## Pt2TiS6 in C2/m
r2SCAN+rVV10 results
electron effective mass along b: 0.24 mₑ
electron effective mass me* at 3° from a: 4.5 mₑ
effective mass of electrons at an angle of 3° to the normal of the ab plane: 40 mₑ